DFT results

GGA-PBEsol gives Li2Be2AsSb in P-6m2, hexagonal a unit-cell volume of 102.1 Å³ and a number of formula units Z of 1.
r²SCAN predicts that Pb3ZrTiSnO9 in Pm has a volume of the conventional unit cell (Z = 1) of 206.0 Å³.
MACE-MPA-0 (machine-learned potential) predicts that intermetallic Zn2Al in P-3m1, trigonal has a volume of the conventional unit cell of 47.11 Å³ and a number of atoms in the cell of 3.
HSE gives Ga2B2AsSb3 in R3m, rhombohedral a cell volume (hexagonal axes) of 521.6 Å³ and a number of formula units Z of 3.
rev-vdW-DF2 gives Au2Ga2SSe3 in C2, monoclinic (remark: doubtful: this method may have relaxed the cell to another structure than the given one) a unit-cell volume of 377.3 Å³ and a number of formula units Z of 2.
r²SCAN gives the gadolinium yttrium phosphide Gd2Y3P4 in R-3m, rhombohedral a volume of the conventional unit cell (hexagonal axes, 27 atoms) of 678.2 Å³.
PET-OMat-S (machine-learned potential) predicts that the strontium lanthanum tin oxide SrLa2Sn3O9 in P-3m1, trigonal has a cell volume (15 atoms) of 227.5 Å³.
r²SCAN gives the tantalum nitride Ta3N5 in Cmcm, orthorhombic a unit cell volume of 409.3 Å³ and a number of formula units Z of 4.
r²SCAN+rVV10 predicts that the cesium neodymium holmium selenide Cs3NdHo2Se6 in C2/m, monoclinic has a conventional cell volume (Z = 2) of 776.6 Å³ and a volume per atom of 32.36 Å³.
r²SCAN predicts that Ni4RhPt7 in P-1 has a unit cell volume (12 atoms) of 166.4 Å³.
HSE gives the barium lead magnesium fluoride BaPb2MgF8 in P4/mmm, tetragonal a volume of the unit cell (12 atoms) of 182.2 Å³ and a volume per atom of 15.18 Å³.
GGA-PBE predicts that YAlO3 in I4/mcm has a conventional cell volume (20 atoms) of 205.2 Å³.
HSE predicts that intermetallic CaY3Pt4Zn2 in C2, monoclinic has a volume of the unit cell (Z = 2) of 414.7 Å³.
OFR2 predicts that intermetallic TaTi3 in I4/mmm, tetragonal has a cell volume (8 atoms) of 137.8 Å³.
r²SCAN gives the rubidium calcium hafnium nitride Rb2CaHf8N12 in C2/m, monoclinic a unit cell volume of 676.2 Å³, a number of atoms in the cell of 46 and a volume per atom of 14.70 Å³.
r²SCAN gives the yttrium lutetium tungsten nitride YLu3W4N12 in C2, monoclinic a unit cell volume of 604.4 Å³, a number of atoms in the cell of 40 and a volume per atom of 15.11 Å³.